Calculated properties

At the PBEsol level, L12 Co3Ti in Pm-3m, cubic shows a unit cell volume of 43.68 Å³ and a number of atoms in the cell of 4.